According to r2SCAN+U, Fe2ZrO5 [No. 63] has a Fe–O nearest-neighbor distance of 1.93 Å and a Zr–O nearest-neighbor distance of 2.02 Å. According to r2SCAN, Ba2YPd4Sn3 [No. 115] has a Pd–Sn nearest-neighbor distance of 2.70 Å, an Y–Pd nearest-neighbor distance of 2.86 Å and a Ba–Pd nearest-neighbor distance of 3.54 Å. According to r2SCAN, Ba2CePaN4 [No. 10] has a Pa–N nearest-neighbor distance of 2.31 Å, a Ce–N nearest-neighbor distance of 2.45 Å and a Ba–N nearest-neighbor distance of 2.88 Å. According to r2SCAN, SrCoRhAs2 [No. 119] has a Co–As nearest-neighbor distance of 2.40 Å, a Rh–As nearest-neighbor distance of 2.40 Å and a Sr–As nearest-neighbor distance of 3.33 Å. At the r2SCAN level, Y2Sc [No. 139] shows an Y–Sc nearest-neighbor distance of 3.44 Å. According to r2SCAN, Zn8Ga [No. 139] has a nearest-neighbour spacing d(Zn–Zn) of 2.71 Å and a Zn–Ga nearest-neighbor distance of 2.77 Å. At the r2SCAN+U level, ZnMnSi2O6 [No. 15] shows a Si–O nearest-neighbor distance of 1.61 Å, a Zn–O nearest-neighbor distance of 1.91 Å and a Mn–O nearest-neighbor distance of 2.12 Å. At the r2SCAN level, Ag2GeSbS4 [No. 31] shows a Ge–S nearest-neighbor distance of 2.20 Å, a Sb–S nearest-neighbor distance of 2.51 Å and an Ag–S nearest-neighbor distance of 2.54 Å. At the r2SCAN level, TiV3N4 [Pm-3m] shows a Ti–N nearest-neighbor distance of 2.09 Å and a V–N nearest-neighbor distance of 2.09 Å. According to r2SCAN, Co2NiGa2 [Cmcm] has a Co–Ga nearest-neighbor distance of 2.46 Å and a Ni–Ga nearest-neighbor distance of 2.46 Å. According to r2SCAN, La2AgAl2 [No. 12] has a nearest-neighbour spacing d(Al–Al) of 2.65 Å, an Ag–Al nearest-neighbor distance of 2.72 Å, a La–Al nearest-neighbor distance of 3.26 Å and a La–Ag nearest-neighbor distance of 3.28 Å. At the r2SCAN+rVV10 level, AuSb3 [No. 166] shows an Au–Sb nearest-neighbor distance of 2.84 Å and a nearest-neighbour spacing d(Sb–Sb) of 3.05 Å.